Compound, Space group, Case, Functional, Remark, Result
Rb2VBr2Cl4, I4/mmm, -, r2SCAN+U+rVV10, -, elastic constant C11 34.1 GPa; elastic constant C12 7.4 GPa; elastic constant C13 13.7 GPa; elastic constant C33 26.2 GPa; elastic constant C44 12.5 GPa; elastic constant C66 2.5 GPa
Y2IrPtIn4, #38, -, DFT (r2SCAN), -, unscreened intraband plasma energy 4.06 eV; lowest principal unscreened plasma frequency 3.88 eV; lowest plasmon energy 12.75 eV; absorptance averaged over the solar spectrum in the opaque limit 45 %; T_vis of a 10 nm film 25 %; energy width ΔE of the hyperbolic window 0.00 eV
BaCaMg2Ge2, P-3m1, at 300 K, DFT (r2SCAN), "metallic, and in good metals electrons carry most of the heat; the lattice part leaves out scattering by electrons, so may be too high", lattice thermal conductivity κ_L of an individual 100 nm crystallite along the a axis 1.1 W/(m K); κ_L along b in a single 100 nm grain 1.1 W/(m K); κ_L ∥ c (within one 100 nm grain) 0.59 W/(m K)
NaFe2Mo3O12, #2, -, r2SCAN+U, -, magnetization M 0.00 Bohr magnetons per atom